First-principles data

Compound, Symmetry, Case, Functional, Remark, Result
beta-potassium carbonate, -, "Cuᵢ, in the growth environment that most promotes this defect", r2SCAN with HSE06 band edges, -, formation energy at the VBM for charge state +1 0.39 eV; formation energy at the VBM for charge state 0 4.32 eV; formation energy at the VBM for charge state -1 7.87 eV
substitutional Ge on the Ga site at the Pd(001)/GaAs(001) interface, -, at a coverage of 1.56 × 10¹⁴ atoms cm⁻², HSE06, an idealized interface; the same calculation in r2SCAN failed its lab check on Si and Ge, n-type Schottky barrier ΦBn 0.74 eV; p-type Schottky barrier height 0.61 eV
triclinic K₂NaPb₂Cl₈ (potassium sodium lead chloride), #2, -, MS1, -, DOS within ~0.4 eV of EF 0.272 states/eV per atom
Ti4Cu8In3Al, Pm-3m, -, r2SCAN, -, shear modulus G 57 GPa; elastic modulus 150 GPa
monoclinic SnAuAgBaSe₄, #5, -, r2SCAN+rVV10 shifted to the HSE06 gap, -, n∞ 2.72; high-frequency dielectric constant 7.40; n(589 nm) 3.14; long-wavelength refractive-index anisotropy 0.255; double refraction for 589 nm light 0.414; direct absorption onset at α = 1 μm⁻¹ 1.95 eV
orthorhombic Al₃PAsSb, #20, -, PBE0+SOC, -, mean atomic volume 24 Å³ per atom
orthorhombic Mg₂SeS, #33, (110) surface, r2SCAN, -, E_surf 0.6 J/m2
triclinic InSe₃ (indium selenide), #1, -, HSE06 + spin-orbit coupling, -, carrier concentration n = p in the undoped material at 900 K 3.2e+16 cm^-3
HfZrNb2Ge2, I4mm, -, LDA, -, DOS within ~0.2 eV of EF 0.476 states/eV per atom
Rb2UNbO6, Fm-3m, -, HSE06, -, maximum absolute site-projected moment within U spheres 0.90 μ_B
scheelite-type calcium molybdate, #88, "(001) biaxial strain, ε = -1%", LDA, -, strain energy 1.616 meV atom⁻¹; average of the two in-plane principal stresses (tension taken as positive) -2.178 GPa
LaCO, C2/m, "N on O's site, in the growth that favours it most", r2SCAN with HSE06 band edges, -, defect formation enthalpy with the Fermi energy at midgap 0.87 eV